Simulation summary

Cs3CuSiTe3Se (space group Cm) (temperature: 300) was studied in Boltzmann equation in PET-MAD, on a structure that the potential relaxed and DFT didn't, where its share of the lattice thermal conductivity that is tunnelling between modes at 300 K by the Boltzmann equation in a learned potential equals 19.55 %, its share of the heat-carrying phonons' scattering that is by four-phonon collisions at 300 K by the Boltzmann equation in a learned potential equals 14.4 %, its free path beyond which half of the heat is carried at 300 K by the Boltzmann equation in a learned potential equals 11.9 nm, its lattice thermal conductivity along a at 300 K by the Boltzmann equation in a learned potential equals 0.34 W/(m K), its lattice thermal conductivity along b at 300 K by the Boltzmann equation in a learned potential equals 0.26 W/(m K) and its lattice thermal conductivity along c at 300 K by the Boltzmann equation in a learned potential equals 0.44 W/(m K). A neutral Cu interstitial (Cu_{i}) in NaAgV2O4F4 (space group P2/c) (48 atoms per supercell) was studied in r2SCAN, where its largest shift of a host atom equals 0.298 Å. GeS (space group P3m1) (600 K) was studied in r2SCAN+rVV10, where its lattice thermal conductivity (a) equals 6.2 W/(m K), its lattice thermal conductivity (b) equals 6.2 W/(m K) and its lattice thermal conductivity (c) equals 1.3 W/(m K). A native Al interstitial (Al_{i}) in chalcopyrite CuAlS2 was studied in r2SCAN with HSE06 band edges, where its transition level above valence band (+1/0) equals 2.35 eV and its transition level below conduction band (+1/0) equals 0.80 eV. An Ag interstitial (Ag_{i}) in amorphous O0.6667Zr0.1667Si0.1667 (mean across sites) was studied in HSE06 (remark: this method failed its lab check; a learned potential made the glass), where its transition level above valence band (0/-1) equals 4.61 eV, its transition level below conduction band (0/-1) equals 0.95 eV, its transition level above valence band (+1/-1) equals 4.64 eV and its transition level below conduction band (+1/-1) equals 0.92 eV. Within r2SCAN shifted to the HSE06 gap, CsSc(HPO4)2 (space group P2_1/c) is found to have a refractive index at long wavelengths of 1.62, an electronic permittivity of 2.62, a refractive index at 589 nm of 1.63, a birefringence at long wavelengths of 0.017, a birefringence at 589 nm of 0.018 and a Abbe number of 68. Within PBEsol, Ga3B2NAs4 (space group R3m) is found to have a volume of 17 Å³/atom. Within r2SCAN+rVV10, Sr5O4 (space group P4/nmm) is found to have a magnetic moment of 0.0 μB/atom. Within r2SCAN, MgCd8TeS8 (space group P-31m) is found to have a bulk modulus of 77 GPa. Within r2SCAN, Pa4OsRh3 (space group Pmm2) is found to have an electrons per atom (filled shells, Rh 4d) of 8.0 and a band centre from the Fermi level (filled shells, Rh 4d) of -3.60 eV. Within r2SCAN+rVV10, AuAsSe (space group Pca2_1) is found to have an energy above hull of 16 meV/atom, a cohesive energy of 3.28 eV/atom, a density of 8.33 g/cm³ and a formation energy with spin-orbit coupling of -0.094 eV/atom. Within r2SCAN, MoCrRh6 (space group P-6m2) is found to have a largest atomic moment of 2.64 μB, a magnetisation of 0.00 T, a size of the spin polarisation at Fermi level of 0.00 % and a lead of parallel spins over the best other order of -70 meV per magnetic atom. ordered Sb2S2.5Te0.5 (space group C2/m) was studied in HSE06, where its calculated band gap equals 0.0 eV. Nb on Zr's site in orthorhombic-I ZrO2 (space group Pbca) was studied in r2SCAN with HSE06 band edges, where its emission width at 300 K (hole capture at charge 0) equals 0.63 eV. ZrPt6Ga (space group P4/mmm) was studied in r2SCAN, where its interband ε2 (0.5 eV) equals 16, its interband ε2 (0.75 eV) equals 24, its interband ε2 (1 eV) equals 23, its interband ε2 (1.25 eV) equals 25, its interband ε2 (1.5 eV) equals 36 and its interband ε2 (2 eV) equals 28. A two-dimensional (2D) nanosheet of N2S3Cl2 (space group P2_1) (3 monolayers) was studied in LDA (remark: doubtful), where its surface electron affinity equals 4.4 eV. CoPdSe4 (space group P2_1/c) was studied in r2SCAN, where its volume equals 19 Å³/atom. Within r2SCAN+U+rVV10, RbLiMnBr4 (space group P2_1/m) is found to have an electron density of states mass of 0.51 m_e, an effective density of conduction states at 300 K of 9e+18 per cm³, a distance to the next conduction band of its spin of 0.16 eV, a hole mass of 1.6 m_e, a hole density of states mass of 3.8 m_e and an effective density of valence states at 300 K of 1.9e+20 per cm³. Within r2SCAN, ordered CdSe0.8S0.2 (space group P3m1) is found to have a lattice thermal conductivity along a at 300 K by the Boltzmann equation in r2SCAN of 5.88 W/(m K), a lattice thermal conductivity along b at 300 K by the Boltzmann equation in r2SCAN of 5.88 W/(m K), a lattice thermal conductivity along c at 300 K by the Boltzmann equation in r2SCAN of 4.86 W/(m K), a free path beyond which half of the heat is carried at 300 K by the Boltzmann equation in r2SCAN of 150.4 nm, a mean lattice thermal conductivity with one isotope of each element at 300 K by the Boltzmann equation in r2SCAN of 5.67 W/(m K) and a share of the heat-carrying phonons' scattering that is by four-phonon collisions at 300 K by the Boltzmann equation in r2SCAN of 38.0 %. Mn on Ge's site in rutile GeO2 (space group P42/mnm) (in the growth that favours it most) was studied in r2SCAN with HSE06 band edges, where its formation energy with Fermi level at valence band top (charge -1) equals 3.20 eV. Within r2SCAN, BaGa2Sn2 (space group I4/mmm) is found to have a volume of 28 Å³/atom. Pd6AlTe (space group P4/mmm) was studied in r2SCAN, where its permittivity at 633 nm (ε1) equals -4.0 and its permittivity at 633 nm (ε2) equals 32. Within LDA, InGaBAlP4 (space group Pm) (-3.6% uniaxial strain along [001]) is found to have a calculated band gap of 0.6 eV. Within r2SCAN+U, Ni2PaTeO8 (space group Cmmm) is found to have a plasma frequency of 1.67 eV, a rms Fermi velocity of 2.39 ×10⁵ m/s, a resistivity times mean free path of 46.1 ×10⁻¹⁶ Ω m², a lowest plasma frequency of 1.08 eV, a highest plasma frequency of 2.04 eV and a resistivity times mean free path along best axis of 32.8 ×10⁻¹⁶ Ω m². Within PBEsol, AuIn3Sb2Te2 (space group P-4m2) is found to have a density of 6.412 g/cm³, a mean distance to the nearest neighbour of 2.775 Å, a lattice constant a of 4.584 Å, a lattice constant c of 12.82 Å and a mean distance from the Au site to its 4 nearest neighbours of 2.711 Å. Nb3Cr2 (space group P4/mmm) was studied in r2SCAN, where its density equals 8.304 g/cm³, its mean distance to the nearest neighbour equals 2.680 Å, its lattice constant a equals 3.111 Å, its lattice constant c equals 15.82 Å and its mean distance from the Nb site to its first shell of neighbours equals 2.854 Å. A N-for-S substitution (N_{S}) in Mg2HgZnS4 (space group I-42m) was studied in HSE06, where its transition level above valence band (+2/+1) equals 0.38 eV, its transition level below conduction band (+2/+1) equals 2.40 eV, its transition level above valence band (+1/-1) equals 1.07 eV and its transition level below conduction band (+1/-1) equals 1.72 eV. Within r2SCAN, Ba2PtSn6 (space group P-3m1) is found to have an absorption of a small sphere in water (400 to 700 nm) of 15 μm²/μm³ and an absorption of a small sphere in water (700 to 1350 nm) of 4.8 μm²/μm³. chalcopyrite CuGaS2 (biaxial ε∥ = +1.5%, (001) plane) was studied in r2SCAN, where its lowest optical phonon at the zone centre (negative if imaginary) equals 81.86 cm⁻¹. Within r2SCAN, LaScPd2Sn2 (space group P-3m1) is found to have a shear modulus of 41.7 GPa, a Young's modulus of 109 GPa, a Poisson ratio of 0.30, a density of 7.75 g/cm³, a hydrostatic bulk modulus of 88.9 GPa and a universal anisotropy index of 0.61. La6PtTe2 (space group P-62m) was studied in r2SCAN+rVV10, where its log moment slope with log volume equals 8.94 and its hydrostatic bulk modulus equals 47.5 GPa. P63/mmc Pm(0001) on I4/mmm Pr2O2Te(101), fit 2 was studied in r2SCAN+rVV10, where its shortest distance across equals 2.29 Å and its interface dipole equals 2.11 eV.